Calculated properties

formula & space group & theory & result \\
\hline
AgSb₃S₅ & C2/m & r²SCAN & conventional cell volume (Z = 4) 852.1 Å³ \\
D022 Ni₃V & - & LDA & conventional cell volume (8 atoms) 83.76 Å³ \\
LaRu2RhB2 & Cmmm & PET-OMat-S (machine-learned potential) & conventional cell volume 164.7 Å³; number of atoms in the cell 12; volume per atom 13.72 Å³ \\
CoHfGe & Pnma & r²SCAN & conventional cell volume (Z = 4) 181.0 Å³; volume per atom 15.08 Å³ \\
Zr₂CaBaO₆ & P4/mmm & r²SCAN & conventional cell volume 143.9 Å³; number of formula units Z 1 \\
LaNiGe2 & R-3m & SG4 & conventional cell volume (hexagonal axes, Z = 3) 227.1 Å³ \\
LaInSe₃ & P2₁/m & PBEsol & conventional cell volume (10 atoms) 285.3 Å³ \\
CaNiSn3 & I4mm & PBEsol & conventional cell volume 232.8 Å³; number of atoms in the cell 10 \\
IBr₂Cl & P2₁/m & rev-vdW-DF2 & conventional cell volume 259.4 Å³; number of atoms in the cell 8 \\
WTa₂CN₂ & Amm2 & PET-OMAD-S (machine-learned potential) & conventional cell volume 135.0 Å³; number of atoms in the cell 12 \\
beta-MnO₂ & P4₂/mnm & r2SCAN+U & conventional cell volume 55.44 Å³; number of atoms in the cell 6 \\
WAlN2 & Pmm2 & RPBE & conventional cell volume (Z = 1) 39.64 Å³ \\
NiGeAs₂O₆ & R3 & r2SCAN+rVV10 & conventional cell volume (hexagonal axes, Z = 3) 385.5 Å³; volume per atom 12.85 Å³ \\
MoW₃V₂ & C2/m & r²SCAN & conventional cell volume 359.0 Å³; number of formula units Z 4 \\
W2IrB2 & Immm & r2SCAN+rVV10 & conventional cell volume 112.3 Å³; number of formula units Z 2 \\
PbB₂SiO₆ & R3̄ & SevenNet-0 (machine-learned potential) & conventional cell volume (hexagonal axes) 321.9 Å³; number of atoms in the cell 30 \\
C₂H₁₀CeCl₃O₃ & P1̄ & r2SCAN+rVV10 & conventional cell volume (Z = 2) 450.7 Å³; volume per atom 11.86 Å³ \\
AlAu₂Ca & Pnma & PBEsol & conventional cell volume 318.4 Å³; number of formula units Z 4; volume per atom 19.90 Å³ \\
Ca2Ta2O7 & Fd-3m & r²SCAN & conventional cell volume (Z = 8) 1135 Å³; volume per atom 12.90 Å³ \\
TiHf₈ScN₁₂ & C2/m & LDA & conventional cell volume (Z = 2) 514.8 Å³ \\
wurtzite ZnS & P6₃mc & PW91 & conventional cell volume (4 atoms) 80.77 Å³; volume per atom 20.19 Å³ \\
In₂HfY & P4/mmm & LDA & conventional cell volume 89.24 Å³; number of formula units Z 1 \\
MgBaAsH & P4/nmm & LDA & conventional cell volume (Z = 2) 173.1 Å³ \\
Hg₂Cd₂STe₃ & Pmm2 & Stillinger-Weber (force field) & conventional cell volume 251.4 Å³; number of formula units Z 1; volume per atom 31.42 Å³ \\